Simulation summary

At the r²SCAN level, a neutral vacant O site in gadolinium aluminate perovskite (Pnma, orthorhombic) (Wyckoff position 4c at (0.48, 0.25, 0.57), O-rich limit) shows a formation energy before relaxation of 6.97 eV and a Δμ_tot of 0.0 μ_B.

At the r²SCAN level, a neutral vacant P site in CrHfP (Pnma, orthorhombic) (in the phosphorus-rich limit) shows a formation energy before relaxation of 4.77 eV and a Δμ_tot of 1.3 μ_B.

At the r²SCAN level, a neutral vacant Cu site in Al3Cu2 (P-3m1, trigonal) (in the copper-rich limit) shows a formation energy before relaxation of 0.97 eV and a Δμ_tot of 0.0 μ_B.